cubic Ba₄O₃ (P-43m, No. 215); PBEsol; unit-cell volume: 214.3 Å³; number of atoms in the cell: 7; volume per atom: 30.62 Å³
monoclinic Ti₂Zr₄B₃C (C2, No. 5); PET-OMAD-S (machine-learned potential); volume of the conventional unit cell (Z = 2): 302.5 Å³; volume per atom: 15.12 Å³
orthorhombic CoMnO₂ (Pmn2₁, No. 31); r²SCAN; unit cell volume (8 atoms): 101.9 Å³
Cs2RbKI4 (P2/m); r2SCAN+rVV10; volume of the conventional unit cell (8 atoms): 407.4 Å³
Al3InS6 (Cm); SCAN+rVV10; volume of the unit cell: 499.2 Å³; number of formula units Z: 2; volume per atom: 24.96 Å³
monoclinic LiNbSe₃ (C2/m, No. 12); SevenNet-l3i5 (machine-learned potential) (remark: doubtful: it relaxed to a cell whose proportions differ from the given one's by over 8%); cell volume V (20 atoms): 476.7 Å³
rhombohedral Li₂TaNbO₆ (R3, No. 146); PBEsol; volume of the conventional unit cell (hexagonal axes, 30 atoms): 313.5 Å³; volume per atom: 10.45 Å³
orthorhombic La₆GeSb₂ (Amm2, No. 38); PBEsol; volume of the unit cell: 545.2 Å³; number of formula units Z: 2